C5H18Cl3N5O3RuS (space group P21) | r²SCAN+rVV10 | unit-cell volume: 734.4 Å³ | number of atoms in the cell: 72 | volume per atom: 10.20 Å³
hexagonal Ti6RhTe2 (space group P-62m, No. 189) | PET-OMat-S (machine-learned potential) | unit-cell volume: 162.5 Å³ | number of atoms in the cell: 9 | volume per atom: 18.06 Å³
cubic NbVRe2 (space group Fm-3m, No. 225) | r²SCAN+SOC | unit-cell volume: 241.0 Å³ | number of formula units Z: 4
orthorhombic La3Cu (space group Imm2, No. 44) | PET-MAD-S 1.6 (machine-learned potential) | unit-cell volume: 234.5 Å³ | number of atoms in the cell: 8 | volume per atom: 29.32 Å³
mullite-type Bi2Ga4O9 | HSE06+D3 | unit-cell volume: 381.3 Å³ | number of formula units Z: 2
trigonal ordered CdSe0.5Te0.5 (space group P3m1, No. 156) | DFT-LDA | unit-cell volume (12 atoms): 366.0 Å³ | volume per atom: 30.50 Å³
tetragonal MnCoS (space group P42/mmc, No. 131) | SevenNet-l3i5 (machine-learned potential) | unit-cell volume (6 atoms): 71.46 Å³
tetragonal NbON (space group P4/mmm, No. 123) | r²SCAN+rVV10 | unit-cell volume (3 atoms): 35.16 Å³
orthorhombic Ba2GdInSe5 (space group Cmc21, No. 36) | revPBE+D3 | unit-cell volume (36 atoms): 1046 Å³
stannite Cu2ZnGeS4 (space group I-42m, No. 121) | HSE06 hybrid DFT | unit-cell volume (16 atoms): 302.3 Å³
hexagonal Mn2Co3Ni9P7 (space group P-6, No. 174) | r2SCAN meta-GGA | unit-cell volume (Z = 1): 238.1 Å³
CoRhAs2S2 (space group P21) | MACE-MPA-0 (machine-learned potential) | unit-cell volume (Z = 2): 189.3 Å³ | volume per atom: 15.78 Å³
Sc6Se2S3 (space group C2/m) | PET-MAD-S 1.6 (machine-learned potential) | unit-cell volume: 431.5 Å³ | number of formula units Z: 2 | volume per atom: 19.61 Å³
orthorhombic YSc4Rh (space group Cmcm, No. 63) | GGA-PBE | unit-cell volume: 565.9 Å³ | number of formula units Z: 4 | volume per atom: 23.58 Å³
tetragonal Zn3BeO4 (space group I-42m, No. 121) | r2SCAN meta-GGA | unit-cell volume (16 atoms): 165.6 Å³
orthorhombic Sc3Co2Si7 (space group Cmmm, No. 65) | r2SCAN meta-GGA | unit-cell volume: 355.9 Å³ | number of formula units Z: 2 | volume per atom: 14.83 Å³